| formula | symmetry | functional | result |
|---|---|---|---|
| CrMnFe2N | P4/mmm | r²SCAN | orbital-resolved DOS at EF for Cr 3d (eV⁻¹ per Cr atom) 0.91; orbital-resolved DOS at EF for Mn 3d (eV⁻¹ per Mn atom) 0.41; orbital-resolved DOS at EF for Fe 3d (eV⁻¹ per Fe atom) 1.46; orbital-resolved DOS at EF for N 2p (eV⁻¹ per N atom) 0.081 |
| lanthanum cerium actinium nitride LaCe₂AcN₄ | P2/m | r²SCAN | orbital-resolved DOS at EF for N 2p (eV⁻¹ per N atom) 0.032 |
| Mn-Pt compound MnPt₈ | Immm | r²SCAN | orbital-resolved DOS at EF for Mn 3d (eV⁻¹ per Mn atom) 0.17; orbital-resolved DOS at EF for Pt 5d (eV⁻¹ per Pt atom) 1.15 |
| cesium iron uranium selenide CsFeUSe₃ | Cmcm | r²SCAN+rVV10 | orbital-resolved DOS at EF for Fe 3d (eV⁻¹ per Fe atom) 0.86; orbital-resolved DOS at EF for U 6d (eV⁻¹ per U atom) 0.21; orbital-resolved DOS at EF for U 5f (eV⁻¹ per U atom) 0.78; orbital-resolved DOS at EF for Se 4p (eV⁻¹ per Se atom) 0.056 |
| Nb-Mo-Co compound Nb₃MoCo₂ | Fmm2 | r²SCAN | orbital-resolved DOS at EF for Nb 4d (eV⁻¹ per Nb atom) 0.74; orbital-resolved DOS at EF for Mo 4d (eV⁻¹ per Mo atom) 0.88; orbital-resolved DOS at EF for Co 3d (eV⁻¹ per Co atom) 0.52 |
| Mg-Ag-Ga compound Mg₂Ag₃Ga₄ | C2/m | r²SCAN | orbital-resolved DOS at EF for Ag 4d (eV⁻¹ per Ag atom) 0.060; orbital-resolved DOS at EF for Ga 4s (eV⁻¹ per Ga atom) 0.089; orbital-resolved DOS at EF for Ga 4p (eV⁻¹ per Ga atom) 0.35 |
| Y-Rh-Ga compound YRhGa | Pnma | r²SCAN | orbital-resolved DOS at EF for Y 4d (eV⁻¹ per Y atom) 0.73; orbital-resolved DOS at EF for Rh 4d (eV⁻¹ per Rh atom) 0.41; orbital-resolved DOS at EF for Ga 4s (eV⁻¹ per Ga atom) 0.023; orbital-resolved DOS at EF for Ga 4p (eV⁻¹ per Ga atom) 0.70 |
| Sr-La-Pt compound SrLaPt₂ | Amm2 | r²SCAN | orbital-resolved DOS at EF for Sr 4d (eV⁻¹ per Sr atom) 0.45; orbital-resolved DOS at EF for La 5d (eV⁻¹ per La atom) 0.83; orbital-resolved DOS at EF for La 4f (eV⁻¹ per La atom) 0.075; orbital-resolved DOS at EF for Pt 5d (eV⁻¹ per Pt atom) 0.11 |
| Mg2NiIrAs2 | Ibam | r²SCAN | orbital-resolved DOS at EF for Ni 3d (eV⁻¹ per Ni atom) 0.57; orbital-resolved DOS at EF for Ir 5d (eV⁻¹ per Ir atom) 0.47; orbital-resolved DOS at EF for As 4s (eV⁻¹ per As atom) 0.028; orbital-resolved DOS at EF for As 4p (eV⁻¹ per As atom) 0.39 |
| Zn-Al compound Zn₃Al | Pmmm | r²SCAN | orbital-resolved DOS at EF for Zn 3d (eV⁻¹ per Zn atom) 0.011; orbital-resolved DOS at EF for Al 3p (eV⁻¹ per Al atom) 0.30 |
| Nb-Mn-Ru-Rh compound NbMnRuRh | F4̄3m | r²SCAN | orbital-resolved DOS at EF for Nb 4d (eV⁻¹ per Nb atom) 0.28; orbital-resolved DOS at EF for Mn 3d (eV⁻¹ per Mn atom) 0.10; orbital-resolved DOS at EF for Ru 4d (eV⁻¹ per Ru atom) 0.14; orbital-resolved DOS at EF for Rh 4d (eV⁻¹ per Rh atom) 0.11 |
| Ti-Ta-Ru compound Ti₃TaRu₄ | I4/mmm | r²SCAN | orbital-resolved DOS at EF for Ti 3d (eV⁻¹ per Ti atom) 0.39; orbital-resolved DOS at EF for Ta 5d (eV⁻¹ per Ta atom) 0.32; orbital-resolved DOS at EF for Ru 4d (eV⁻¹ per Ru atom) 0.16 |
| Sr-Pd-Zn compound Sr₂Pd₄Zn₅ | Fmmm | r²SCAN | orbital-resolved DOS at EF for Sr 4d (eV⁻¹ per Sr atom) 0.43; orbital-resolved DOS at EF for Pd 4d (eV⁻¹ per Pd atom) 0.11; orbital-resolved DOS at EF for Zn 3d (eV⁻¹ per Zn atom) 0.006 |
| Ti3PSe3 | I4132 | r²SCAN | orbital-resolved DOS at EF for Ti 3d (eV⁻¹ per Ti atom) 0.49; orbital-resolved DOS at EF for P 3p (eV⁻¹ per P atom) 0.015; orbital-resolved DOS at EF for Se 4p (eV⁻¹ per Se atom) 0.10 |
| lanthanum indium sulfide LaIn₂S₄ | Cmcm | r²SCAN | orbital-resolved DOS at EF for La 5d (eV⁻¹ per La atom) 0.21; orbital-resolved DOS at EF for La 4f (eV⁻¹ per La atom) 0.065; orbital-resolved DOS at EF for In 5s (eV⁻¹ per In atom) 0.36; orbital-resolved DOS at EF for In 5p (eV⁻¹ per In atom) 0.045; orbital-resolved DOS at EF for S 3p (eV⁻¹ per S atom) 0.12 |
| Zr-Co-Ga compound ZrCo₂Ga₃ | Cmcm | r²SCAN | orbital-resolved DOS at EF for Zr 4d (eV⁻¹ per Zr atom) 0.75; orbital-resolved DOS at EF for Co 3d (eV⁻¹ per Co atom) 0.74; orbital-resolved DOS at EF for Ga 4s (eV⁻¹ per Ga atom) 0.021; orbital-resolved DOS at EF for Ga 4p (eV⁻¹ per Ga atom) 0.17 |
| sodium copper scandium telluride NaCuScTe₃ | P2₁/m | r²SCAN+rVV10 | orbital-resolved DOS at EF for Cu 3d (eV⁻¹ per Cu atom) 0.33; orbital-resolved DOS at EF for Sc 3d (eV⁻¹ per Sc atom) 0.18; orbital-resolved DOS at EF for Te 5s (eV⁻¹ per Te atom) 0.006; orbital-resolved DOS at EF for Te 5p (eV⁻¹ per Te atom) 0.50 |
| Rh-Pd-In compound Rh₅PdIn₆ | Cmmm | r²SCAN | orbital-resolved DOS at EF for Rh 4d (eV⁻¹ per Rh atom) 0.81; orbital-resolved DOS at EF for Pd 4d (eV⁻¹ per Pd atom) 0.28; orbital-resolved DOS at EF for In 5s (eV⁻¹ per In atom) 0.030; orbital-resolved DOS at EF for In 5p (eV⁻¹ per In atom) 0.27 |
| SrLa2MgIr | P4/mmm | r²SCAN | orbital-resolved DOS at EF for Sr 4d (eV⁻¹ per Sr atom) 0.54; orbital-resolved DOS at EF for La 5d (eV⁻¹ per La atom) 0.61; orbital-resolved DOS at EF for La 4f (eV⁻¹ per La atom) 0.058; orbital-resolved DOS at EF for Ir 5d (eV⁻¹ per Ir atom) 0.16 |
| Co-Ni compound CoNi₅ | Cmmm | r²SCAN | orbital-resolved DOS at EF for Co 3d (eV⁻¹ per Co atom) 1.29; orbital-resolved DOS at EF for Ni 3d (eV⁻¹ per Ni atom) 0.78 |
| V-Cr-Ru compound V₂CrRu | P4/mmm | r²SCAN | orbital-resolved DOS at EF for V 3d (eV⁻¹ per V atom) 0.64; orbital-resolved DOS at EF for Cr 3d (eV⁻¹ per Cr atom) 0.33; orbital-resolved DOS at EF for Ru 4d (eV⁻¹ per Ru atom) 0.34 |
| Cu₂C₂N₃H₂Cl₂ | Imma | r²SCAN | orbital-resolved DOS at EF for Cu 3d (eV⁻¹ per Cu atom) 0.21; orbital-resolved DOS at EF for C 2p (eV⁻¹ per C atom) 0.005; orbital-resolved DOS at EF for N 2p (eV⁻¹ per N atom) 0.011; orbital-resolved DOS at EF for H 1s (eV⁻¹ per H atom) 0.00; orbital-resolved DOS at EF for Cl 3p (eV⁻¹ per Cl atom) 0.070 |
| V-Rh-Pt compound V₃Rh₃Pt₂ | Pmmm | r²SCAN | orbital-resolved DOS at EF for V 3d (eV⁻¹ per V atom) 1.21; orbital-resolved DOS at EF for Rh 4d (eV⁻¹ per Rh atom) 0.50; orbital-resolved DOS at EF for Pt 5d (eV⁻¹ per Pt atom) 0.28 |
| titanium silver silicide Ti₄AgSi₄ | C2/m | r²SCAN | orbital-resolved DOS at EF for Ti 3d (eV⁻¹ per Ti atom) 0.88; orbital-resolved DOS at EF for Ag 4d (eV⁻¹ per Ag atom) 0.078; orbital-resolved DOS at EF for Si 3p (eV⁻¹ per Si atom) 0.081 |
| Ba-Cu-Au-In compound Ba₂CuAu₆In | C2/m | r²SCAN | orbital-resolved DOS at EF for Ba 5d (eV⁻¹ per Ba atom) 0.50; orbital-resolved DOS at EF for Cu 3d (eV⁻¹ per Cu atom) 0.14; orbital-resolved DOS at EF for Au 5d (eV⁻¹ per Au atom) 0.076; orbital-resolved DOS at EF for In 5s (eV⁻¹ per In atom) 0.11; orbital-resolved DOS at EF for In 5p (eV⁻¹ per In atom) 0.61 |
| strontium gallium tin telluride Sr₂GaSnTe₅ | Cmc2₁ | r²SCAN+rVV10 | orbital-resolved DOS at EF for Sr 4d (eV⁻¹ per Sr atom) 0.10; orbital-resolved DOS at EF for Ga 4s (eV⁻¹ per Ga atom) 0.078; orbital-resolved DOS at EF for Ga 4p (eV⁻¹ per Ga atom) 0.084; orbital-resolved DOS at EF for Sn 5s (eV⁻¹ per Sn atom) 0.63; orbital-resolved DOS at EF for Sn 5p (eV⁻¹ per Sn atom) 0.15; orbital-resolved DOS at EF for Te 5s (eV⁻¹ per Te atom) 0.009 |
| Y-Pd-Ag-Ga compound YPd₂AgGa₂ | P3̄m1 | r²SCAN | orbital-resolved DOS at EF for Y 4d (eV⁻¹ per Y atom) 0.64; orbital-resolved DOS at EF for Pd 4d (eV⁻¹ per Pd atom) 0.23; orbital-resolved DOS at EF for Ag 4d (eV⁻¹ per Ag atom) 0.076; orbital-resolved DOS at EF for Ga 4s (eV⁻¹ per Ga atom) 0.068; orbital-resolved DOS at EF for Ga 4p (eV⁻¹ per Ga atom) 0.49 |
| La-Pd-Cu-In compound La₃Pd₂CuIn₃ | P6̄2m | r²SCAN | orbital-resolved DOS at EF for La 5d (eV⁻¹ per La atom) 0.80; orbital-resolved DOS at EF for La 4f (eV⁻¹ per La atom) 0.11; orbital-resolved DOS at EF for Pd 4d (eV⁻¹ per Pd atom) 0.14; orbital-resolved DOS at EF for Cu 3d (eV⁻¹ per Cu atom) 0.089; orbital-resolved DOS at EF for In 5s (eV⁻¹ per In atom) 0.038; orbital-resolved DOS at EF for In 5p (eV⁻¹ per In atom) 0.65 |
| Nb-Mn-Al compound NbMn₄Al | F4̄3m | r²SCAN | orbital-resolved DOS at EF for Nb 4d (eV⁻¹ per Nb atom) 0.65; orbital-resolved DOS at EF for Mn 3d (eV⁻¹ per Mn atom) 0.83; orbital-resolved DOS at EF for Al 3p (eV⁻¹ per Al atom) 0.35 |
| Zr-Pd-Sn compound Zr₆PdSn₂ | P6̄2m | r²SCAN | orbital-resolved DOS at EF for Zr 4d (eV⁻¹ per Zr atom) 0.93; orbital-resolved DOS at EF for Pd 4d (eV⁻¹ per Pd atom) 0.14; orbital-resolved DOS at EF for Sn 5s (eV⁻¹ per Sn atom) 0.010; orbital-resolved DOS at EF for Sn 5p (eV⁻¹ per Sn atom) 0.22 |
| yttrium tin selenide YSn₂Se₄ | Cmcm | r²SCAN+rVV10 | orbital-resolved DOS at EF for Y 4d (eV⁻¹ per Y atom) 0.22; orbital-resolved DOS at EF for Sn 5s (eV⁻¹ per Sn atom) 0.33; orbital-resolved DOS at EF for Sn 5p (eV⁻¹ per Sn atom) 0.099; orbital-resolved DOS at EF for Se 4p (eV⁻¹ per Se atom) 0.32 |
| Y-Sc-Ag compound Y₃ScAg₂ | P4/mmm | r²SCAN | orbital-resolved DOS at EF for Y 4d (eV⁻¹ per Y atom) 0.91; orbital-resolved DOS at EF for Sc 3d (eV⁻¹ per Sc atom) 0.88; orbital-resolved DOS at EF for Ag 4d (eV⁻¹ per Ag atom) 0.051 |